DFT results

Q: What does r2SCAN give for Ni2TiGe (P63/mmc)?
A: The Ni–Ge nearest-neighbor distance is 2.37 Å and the Ni–Ti nearest-neighbor distance is 2.58 Å.

Q: What does r2SCAN+rVV10 give for Cs3AgCd2Br8 (P-3m1)?
A: The Cd–Br nearest-neighbor distance is 2.52 Å, the Ag–Br nearest-neighbor distance is 2.82 Å and the Cs–Br nearest-neighbor distance is 3.43 Å.

Q: What does r2SCAN give for Ca2Au5Ga4 (Fmmm)?
A: The Au–Ga nearest-neighbor distance is 2.54 Å and the Ca–Ga nearest-neighbor distance is 3.31 Å.

Task: estimate the r2SCAN+rVV10 result for K3Mg2SnCl9 (P-3m1).
Answer: Mg–Cl nearest-neighbor distance 2.45 Å, Sn–Cl nearest-neighbor distance 2.75 Å and K–Cl nearest-neighbor distance 3.39 Å

Task: estimate the r2SCAN result for Rb3SrPu2O9 (Cm).
Answer: Pu–O nearest-neighbor distance 1.92 Å, Sr–O nearest-neighbor distance 2.40 Å and Rb–O nearest-neighbor distance 2.99 Å

Task: estimate the r2SCAN result for SrMg9Ir2 (I41/amd).
Answer: Mg–Ir nearest-neighbor distance 2.76 Å, shortest Mg–Mg distance 2.86 Å and Sr–Mg nearest-neighbor distance 3.68 Å

Q: What does r2SCAN give for SrAg2Au4 (I4/mmm)?
A: The shortest Ag–Ag distance is 2.71 Å, the shortest Au–Au distance is 2.83 Å and the Sr–Au nearest-neighbor distance is 3.12 Å.

Task: estimate the r2SCAN+rVV10 result for Tl4LaY3Te8 (R-3m).
Answer: Y–Te nearest-neighbor distance 3.10 Å, La–Te nearest-neighbor distance 3.19 Å and Tl–Te nearest-neighbor distance 3.38 Å